Calculated properties

Calculations on RhFeLa2O6 (P21/c, #14) with r2SCAN meta-GGA yield a cell volume V of 245.6 Å³, a number of formula units Z of 2 and a volume per atom of 12.28 Å³.
Calculations on AgPdBa6 (P-31c, #163) with r2SCAN meta-GGA yield a cell volume V of 857.4 Å³, a number of atoms in the cell of 16 and a volume per atom of 53.59 Å³.
With r2SCAN meta-GGA, we obtain for Ru2Co3Si10 (R-3m) a cell volume V (hexagonal axes) of 604.1 Å³ and a number of formula units Z of 3.
With PET-MAD-S 1.6 (machine-learned potential), we obtain for corundum-type Ga2O3 a cell volume V (hexagonal axes, Z = 6) of 289.8 Å³ and a volume per atom of 9.661 Å³.
Calculations on In4Ni4Ru3FeMn4 (P-43m, #215) with DFT (PBEsol) yield a cell volume V (16 atoms) of 220.2 Å³ and a volume per atom of 13.76 Å³.
Calculations on CaGaSn (P63/mmc) with r2SCAN+rVV10 yield a cell volume V of 302.2 Å³ and a number of atoms in the cell of 12.
Calculations on Mo3HfS8 (P-6m2) with GFN1-xTB (tight binding) (remark: doubtful: it relaxed to a cell whose proportions differ from the given one's by over 8%) yield a cell volume V (12 atoms) of 224.8 Å³.
Calculations on Nb5N6 (P63/mcm, #193) with DFT (PBE) yield a cell volume V of 244.6 Å³ and a number of atoms in the cell of 22.
Calculations on Zr8Ru7OsTe8 (F-43m) with r2SCAN meta-GGA yield a cell volume V of 1997 Å³, a number of atoms in the cell of 96 and a volume per atom of 20.80 Å³.
Calculations on half-Heusler NiDySb with optB86b-vdW yield a cell volume V (12 atoms) of 250.4 Å³.
With rVV10, we obtain for Bi2Se5 (C2/m, #12) a cell volume V of 418.5 Å³ and a number of atoms in the cell of 14.
Calculations on ThCr2Si2-type Pd2LaAs2 with DFT (PBE) yield a cell volume V (Z = 2) of 199.0 Å³.
With r2SCAN+rVV10, we obtain for rhombohedral AlLiK2F6 a cell volume V (hexagonal axes, Z = 6) of 726.6 Å³ and a volume per atom of 12.11 Å³.
With r2SCAN meta-GGA, we obtain for YAlO3 (P3m1, #156) a cell volume V (Z = 1) of 60.93 Å³ and a volume per atom of 12.19 Å³.
Calculations on V2W3C2N3 (P-6m2) with r2SCAN meta-GGA yield a cell volume V (10 atoms) of 97.23 Å³.
With r2SCAN meta-GGA, we obtain for Rb2SeOF4 (Cmcm, #63) a cell volume V (Z = 4) of 579.8 Å³.
With PET-OMat-S (machine-learned potential), we obtain for half-Heusler ZrCoSb (F-43m) a cell volume V of 226.4 Å³ and a number of formula units Z of 4.
With HSEsol, we obtain for KRbLiSb (F-43m, #216) a cell volume V of 576.8 Å³ and a number of atoms in the cell of 16.
Calculations on B7P2As3Sb2 (R3m, #160) with DFT (PBEsol) yield a cell volume V (hexagonal axes) of 594.7 Å³ and a number of formula units Z of 3.
Calculations on cubic perovskite CsCaF3 (Pm-3m) with PBE+SOC yield a cell volume V of 93.87 Å³ and a number of formula units Z of 1.
With PET-OMat-S+D3(BJ) (machine-learned potential), we obtain for AlGaS2I2 (Pc) a cell volume V of 345.8 Å³ and a number of formula units Z of 2.
With SevenNet-0+D3(BJ) (machine-learned potential), we obtain for Li2TiF6 (P-31m) a cell volume V (Z = 1) of 92.78 Å³ and a volume per atom of 10.31 Å³.
Calculations on Na2Cs2OI2 (I4/mmm, #139) with DFT (PBEsol) yield a cell volume V (Z = 2) of 476.5 Å³ and a volume per atom of 34.04 Å³.
Calculations on NaCl-type SrO with rigid-ion Morse (force field) yield a cell volume V (8 atoms) of 136.2 Å³.
With r2SCAN meta-GGA, we obtain for Rh7Ti (Fm-3m, #225) a cell volume V of 441.8 Å³ and a number of formula units Z of 4.
Calculations on Al2In2N3As (Cm, #8) with DFT (PBEsol) yield a cell volume V (Z = 2) of 247.9 Å³.
Calculations on WS3 (Pm-3m) with GFN1-xTB (tight binding) yield a cell volume V of 101.6 Å³ and a number of formula units Z of 1.
Calculations on TaAlO4 (F-43m, #216) with r2SCAN meta-GGA yield a cell volume V (24 atoms) of 565.9 Å³.
With DFT (PBEsol), we obtain for AlTlHgTe4 (I-4, #82) a cell volume V of 463.5 Å³, a number of atoms in the cell of 14 and a volume per atom of 33.10 Å³.
Calculations on In3SbAs2 (I-4m2, #119) with r2SCAN meta-GGA yield a cell volume V of 368.1 Å³, a number of atoms in the cell of 12 and a volume per atom of 30.67 Å³.
With PET-MAD-S 1.6 (machine-learned potential), we obtain for Pb3Ge5 (R3m, #160) a cell volume V (hexagonal axes, Z = 3) of 692.4 Å³ and a volume per atom of 28.85 Å³.
Calculations on KBSiS4 (I-4, #82) with DFT-LDA yield a cell volume V of 296.2 Å³, a number of atoms in the cell of 14 and a volume per atom of 21.16 Å³.